DFT results

PET-OMAD-S+D3(BJ) (machine-learned potential) predicts that Br6PbSn (R3) has a unit cell volume (hexagonal axes) of 748.8 Å³ and a number of formula units Z of 3.
r²SCAN predicts that titanium diantimonide (I4/mmm) has a unit cell volume of 128.1 Å³ and a number of formula units Z of 2.